Computed values

With r²SCAN+rVV10+SOC, we obtain for CaSnF6 (#225) an average volume per atom of 18.5 A^3/atom.